r²SCAN+U shifted to the HSE06 gap gives Li4Fe2SiO7 in P-1 a photon energy at which the direct absorption coefficient reaches 1 μm⁻¹ of 3.71 eV, a computed offset of the absorption onset above the band gap of 0.32 eV, a photon energy at which the direct absorption coefficient reaches 10 μm⁻¹ of 4.33 eV, a direct optical absorption coefficient α at λ = 589 nm of 0.00 per μm and a limiting efficiency of a 0.5-micrometre-thick solar cell based on the direct absorption spectrum of 0.7 %.
r²SCAN+rVV10 shifted to the HSE06 gap predicts that Rb2GaAlS4 in Fddd has a photon energy at which the direct absorption coefficient reaches 1 μm⁻¹ of 4.62 eV, a computed offset of the absorption onset above the band gap of 0.48 eV, a photon energy at which the direct absorption coefficient reaches 10 μm⁻¹ of 5.05 eV, a direct optical absorption coefficient α at λ = 589 nm of 0.00 per μm and a limiting efficiency of a 0.5-micrometre-thick solar cell based on the direct absorption spectrum of 0.0 %.
r²SCAN+U shifted to the HSE06 gap predicts that Li2CoF4 in C2/m has a photon energy at which the direct absorption coefficient reaches 1 μm⁻¹ of 6.54 eV, a computed offset of the absorption onset above the band gap of 1.61 eV, a photon energy at which the direct absorption coefficient reaches 10 μm⁻¹ of 8.08 eV, a direct optical absorption coefficient α at λ = 589 nm of 0.00 per μm and a limiting efficiency of a 0.5-micrometre-thick solar cell based on the direct absorption spectrum of 0.0 %.
r²SCAN shifted to the HSE06 gap gives Na5P3O10 in C2/c a photon energy at which the direct absorption coefficient reaches 1 μm⁻¹ of 7.62 eV, a computed offset of the absorption onset above the band gap of 1.04 eV, a photon energy at which the direct absorption coefficient reaches 10 μm⁻¹ of 8.46 eV, a direct optical absorption coefficient α at λ = 589 nm of 0.00 per μm and a limiting efficiency of a 0.5-micrometre-thick solar cell based on the direct absorption spectrum of 0.0 %.
r²SCAN+U shifted to the HSE06 gap gives BaVSi2O7 in I4/m a photon energy at which the direct absorption coefficient reaches 1 μm⁻¹ of 4.31 eV, a computed offset of the absorption onset above the band gap of 0.12 eV, a photon energy at which the direct absorption coefficient reaches 10 μm⁻¹ of 6.57 eV, a direct optical absorption coefficient α at λ = 589 nm of 0.00 per μm and a limiting efficiency of a 0.5-micrometre-thick solar cell based on the direct absorption spectrum of 0.0 %.
r²SCAN+rVV10 shifted to the HSE06 gap predicts that UHBr6 in P-1 has a photon energy at which the direct absorption coefficient reaches 1 μm⁻¹ of 3.24 eV, a computed offset of the absorption onset above the band gap of 0.51 eV, a photon energy at which the direct absorption coefficient reaches 10 μm⁻¹ of 3.57 eV, a direct optical absorption coefficient α at λ = 589 nm of 0.00 per μm and a limiting efficiency of a 0.5-micrometre-thick solar cell based on the direct absorption spectrum of 2.6 %.
r²SCAN+rVV10 shifted to the HSE06 gap gives Rb2CdZn2S4 in C2/m a photon energy at which the direct absorption coefficient reaches 1 μm⁻¹ of 3.64 eV, a computed offset of the absorption onset above the band gap of 0.63 eV, a photon energy at which the direct absorption coefficient reaches 10 μm⁻¹ of 4.36 eV, a direct optical absorption coefficient α at λ = 589 nm of 0.00 per μm and a limiting efficiency of a 0.5-micrometre-thick solar cell based on the direct absorption spectrum of 0.8 %.
r²SCAN shifted to the HSE06 gap predicts that Tb4Si3S12 in P21/c (remark: 4f levels left out) has a photon energy at which the direct absorption coefficient reaches 1 μm⁻¹ of 3.50 eV, a computed offset of the absorption onset above the band gap of 0.21 eV, a photon energy at which the direct absorption coefficient reaches 10 μm⁻¹ of 4.19 eV, a direct optical absorption coefficient α at λ = 589 nm of 0.00 per μm and a limiting efficiency of a 0.5-micrometre-thick solar cell based on the direct absorption spectrum of 1.3 %.
r²SCAN shifted to the HSE06 gap predicts that HfP2O7 in P-1 has a photon energy at which the direct absorption coefficient reaches 1 μm⁻¹ of 7.50 eV, a computed offset of the absorption onset above the band gap of 0.19 eV, a photon energy at which the direct absorption coefficient reaches 10 μm⁻¹ of 7.60 eV, a direct optical absorption coefficient α at λ = 589 nm of 0.00 per μm and a limiting efficiency of a 0.5-micrometre-thick solar cell based on the direct absorption spectrum of 0.0 %.
r²SCAN shifted to the HSE06 gap predicts that CaReN3 in C2/c has a photon energy at which the direct absorption coefficient reaches 1 μm⁻¹ of 2.98 eV, a computed offset of the absorption onset above the band gap of 0.15 eV, a photon energy at which the direct absorption coefficient reaches 10 μm⁻¹ of 3.10 eV, a direct optical absorption coefficient α at λ = 589 nm of 0.00 per μm and a limiting efficiency of a 0.5-micrometre-thick solar cell based on the direct absorption spectrum of 4.6 %.
r²SCAN shifted to the HSE06 gap predicts that Rb2RhAgH6 in P-3m1 has a photon energy at which the direct absorption coefficient reaches 1 μm⁻¹ of 3.72 eV, a computed offset of the absorption onset above the band gap of 0.35 eV, a photon energy at which the direct absorption coefficient reaches 10 μm⁻¹ of 3.77 eV, a direct optical absorption coefficient α at λ = 589 nm of 0.00 per μm and a limiting efficiency of a 0.5-micrometre-thick solar cell based on the direct absorption spectrum of 0.8 %.
r²SCAN+rVV10 shifted to the HSE06 gap gives C26H22Br2N2O4 in P-1 a photon energy at which the direct absorption coefficient reaches 1 μm⁻¹ of 4.51 eV, a computed offset of the absorption onset above the band gap of 0.07 eV, a photon energy at which the direct absorption coefficient reaches 10 μm⁻¹ of 4.54 eV, a direct optical absorption coefficient α at λ = 589 nm of 0.00 per μm and a limiting efficiency of a 0.5-micrometre-thick solar cell based on the direct absorption spectrum of 0.0 %.
r²SCAN+U+rVV10 shifted to the HSE06 gap predicts that Rb3Cd2FeCl9 in C2/m has a photon energy at which the direct absorption coefficient reaches 1 μm⁻¹ of 4.15 eV, a computed offset of the absorption onset above the band gap of 1.40 eV, a photon energy at which the direct absorption coefficient reaches 10 μm⁻¹ of 4.63 eV, a direct optical absorption coefficient α at λ = 589 nm of 0.00 per μm and a limiting efficiency of a 0.5-micrometre-thick solar cell based on the direct absorption spectrum of 0.1 %.
r²SCAN shifted to the HSE06 gap + SOC gives K2PbP2O7 in P-1 a photon energy at which the direct absorption coefficient reaches 1 μm⁻¹ of 5.28 eV, a computed offset of the absorption onset above the band gap of 0.00 eV, a photon energy at which the direct absorption coefficient reaches 10 μm⁻¹ of 5.39 eV, a direct optical absorption coefficient α at λ = 589 nm of 0.00 per μm and a limiting efficiency of a 0.5-micrometre-thick solar cell based on the direct absorption spectrum of 0.0 %.
r²SCAN shifted to the HSE06 gap + SOC gives LiTl(BF4)2 in R-3 a photon energy at which the direct absorption coefficient reaches 1 μm⁻¹ of 7.02 eV, a computed offset of the absorption onset above the band gap of 0.21 eV, a photon energy at which the direct absorption coefficient reaches 10 μm⁻¹ of 7.02 eV, a direct optical absorption coefficient α at λ = 589 nm of 0.00 per μm and a limiting efficiency of a 0.5-micrometre-thick solar cell based on the direct absorption spectrum of 0.0 %.
r²SCAN+rVV10 shifted to the HSE06 gap predicts that C5H5CdCl3N4 in P21/c has a photon energy at which the direct absorption coefficient reaches 1 μm⁻¹ of 4.39 eV, a computed offset of the absorption onset above the band gap of 0.08 eV, a photon energy at which the direct absorption coefficient reaches 10 μm⁻¹ of 4.63 eV, a direct optical absorption coefficient α at λ = 589 nm of 0.00 per μm and a limiting efficiency of a 0.5-micrometre-thick solar cell based on the direct absorption spectrum of 0.0 %.